Simulation summary

| Compound | Space group | Theory | Remark | Total magnetic moment [μB per formula unit] |
|---|---|---|---|---|
| delta-FeAl3Si2 | Pbcn | DFT (r2SCAN) | - | 0.00 |
| rhombohedral KSmSe2 | R-3m | DFT (r2SCAN) | other calculations of this phase find no net moment | 5.0 |
| monoclinic Ca2ScPuO6 | P2_1/c | r2SCAN+U | - | 3.0 |
| L12 Ni3Co | - | LDA (VWN) | - | 3.57 |
| monoclinic Cs3KNiO4 | Cm | DFT (LDA) | another spin order may be lower | 2.00 |
| cubic LaCu7O12 | Im-3 | r2SCAN+U | - | 0.00 |
| CaAl2Se2S2 | Fddd | hybrid DFT (HSE06) | - | 0.00 |
| FeO | Fm-3m | revPBE | other calculations of this phase find no net moment | 4.00 |
| monoclinic Ag3PS4 | Cm | DFT (r2SCAN) | - | 0.00 |
| orthorhombic MnS | Cmc2_1 | LAK | - | 0.00 |
| hexagonal Sr2FeAuP2 | P-6m2 | DFT (r2SCAN) | not the ground state | 3.1 |
| tetragonal LiPtH2 | P4/mmm | DFT-PBEsol | - | 0.00 |
| tetragonal CuIn3As2Se2 | P-4m2 | DFT (r2SCAN) | - | 0.00 |
| orthorhombic ZrIrB2 | Pnma | DFT (r2SCAN) | - | 0.00 |
| orthorhombic KVWO6 | P2_12_12_1 | DFT (r2SCAN) | - | 0.00 |
| trigonal BiFeO3 | P31c | r2SCAN+U | - | 0.00 |
| Sc2Sn3Sb2S12 | C2/m | HSE06+D3 | - | 0.00 |
| rhombohedral Cu6MnHfSb6F42 | R-3 | r2SCANh | the magnetic order is undecided | 5.00 |
| monoclinic MgWO4 | C2 | DFT (r2SCAN) | - | 0.00 |
| orthorhombic WFe3 | Cmcm | TM | - | 5.68 |
| orthorhombic CsNiPdF5 | Imma | r2SCAN+U | - | 0.00 |
| monoclinic CsFeGeO4 | Cm | DFT-PBE | - | 0.00 |
| PdPtP4 | P2/m | r2SCAN+rVV10 | - | 0.00 |
| Mn4Co5Ga | P4/mmm | DFT (r2SCAN) | - | 0.00 |